Simulation summary

KGaSn in P63/mmc was studied in PBEsol, where its cell volume (6 atoms) equals 194.6 Å³.
PdPb2 in No. 140 was studied in LDA, where its cell volume equals 271.4 Å³ and its number of atoms in the cell equals 12.